Simulation summary

Compound  Symmetry  System  Theory  Vibrational entropy at 600 K by SCPH in a potential corrected to r2SCAN [J/(mol K)]  Temperature from which it is stable by SCPH in a potential corrected to r2SCAN [K]  Anharmonicity σ, without zero-point motion, at 600 K by SCPH in a potential corrected to r2SCAN
hexagonal PrCd3P3  P6_3/mmc  temperature: 600  self-consistent phonons (a learned potential corrected by r²SCAN, on DFT's structure as the potential relaxed it when warm)  378.0  0.0  0.36